Calculated properties

1. SrGe<sub>0.375</sub>Si<sub>0.625</sub>O<sub>3</sub> [C2/c], configurationally random alloy: r2SCAN meta-GGA mixing energy 2.7 meV/atom, interaction parameter 0.058 eV per shared site, density 3.91 g/cm³, volume above Vegard's law 0.0 %
2. Al<sub>4</sub>AsSb<sub>3</sub> [P3m1], under uniaxial strain of +3% in the [0001] direction: DFT (PBEsol) lowest optical phonon at the zone centre (negative if imaginary) 41.38 cm⁻¹, mean lattice thermal conductivity at 300 K 23.39 W/(m K), lattice thermal conductivity across the c axis at 300 K 25.09 W/(m K), lattice thermal conductivity along the c axis at 300 K 20.00 W/(m K), mean lattice thermal conductivity at 300 K with a single isotope of each element 23.77 W/(m K)
3. Ca<sub>3</sub>Zn<sub>2</sub>Ga [P4/mmm], +1% biaxial strain in (100), no Poisson relaxation: r2SCAN meta-GGA lowest optical phonon at the zone centre (negative if imaginary) 82.00 cm⁻¹
4. MgHfZr<sub>6</sub> [P4/mmm]: r2SCAN meta-GGA states at the Fermi level per eV per atom of its element (Hf 5d) 0.87, states at the Fermi level per eV per atom of its element (Zr 4d) 1.24
5. cubic Au(100)/monoclinic SrAl<sub>4</sub>O<sub>7</sub>(100) stack: r2SCAN+rVV10 (remark: this method failed a lab check: work of separation) work of separation 0.645 J/m²
6. zinc-blende GaP [F-43m], S<sub>P</sub>-V<sub>Ga</sub> associate: r2SCAN meta-GGA transition level above valence band (0/-1) 0.37 eV, transition level above valence band (-1/-2) 0.63 eV
7. C<sub>3</sub>Si [Pmma]: DFT (PBEsol) (remark: without LO-TO splitting) highest zone-center phonon 1106 cm⁻¹
8. Cs3Cr2Cl9 [P63/mmc]: r2SCAN+U+rVV10 field gradient Vzz (Cr) -0.14 ×10²¹ V/m², field gradient's asymmetry (Cr) 0.08, quadrupole coupling size (Cr) 0.507 MHz, highest NQR line (Cr) 0.254 MHz
9. BaNi<sub>3</sub>FeO<sub>8</sub> [C2/m]: r2SCAN+U and PBEsol+U highest polar longitudinal frequency 654 cm-1
10. AgAl<sub>7</sub> [Cmmm]: PET-MAD-S 1.6 (machine-learned potential) lowest optical phonon at the zone centre (negative if imaginary) 103.4 cm⁻¹
11. HfZrTa<sub>2</sub>Sn<sub>2</sub> [I4mm]: r2SCAN meta-GGA field gradient Vzz (Hf) -17.7 ×10²¹ V/m², field gradient's asymmetry (Hf) 0.00, quadrupole coupling size (Hf) 1439 MHz, highest NQR line (Hf) 308 MHz, field gradient Vzz (Zr) -7.11 ×10²¹ V/m², field gradient's asymmetry (Zr) 0.00
12. CaSrSb<sub>2</sub>As<sub>2</sub> [Pm]: DFT (PBEsol) mean distance from the Ca site to its 10 nearest neighbours 3.223 Å
13. Fr2NaPbF6 [Fm-3m]: HSE06 hybrid DFT sizes of the largest moments within atomic spheres (Pb) 0.19 μB, sizes of the largest moments within atomic spheres (F) 0.10 μB
14. CrP<sub>2</sub>S<sub>6</sub> [R3]: r2SCAN+rVV10 magnetisation 0.12 T, spin polarisation at Fermi level 100 %
15. K<sub>2</sub>NiP<sub>2</sub>O<sub>6</sub> [R-3m]: r2SCAN+U field gradient Vzz (K) 1.89 ×10²¹ V/m², field gradient's asymmetry (K) 0.00, quadrupole coupling size (K) 2.76 MHz, highest NQR line (K) 1.38 MHz, field gradient Vzz (Ni) 0.059 ×10²¹ V/m², field gradient's asymmetry (Ni) 0.00
16. DyTiO3Cl [C2/m]: HSE06 hybrid DFT (remark: 4f levels left out) calculated band gap 5.0 eV